First-principles data

LiIr2As [Fm-3m] | DFT-r2SCAN | resistivity at 300 K of a square wire 8 nm wide in r2SCAN: 67.1 μΩ cm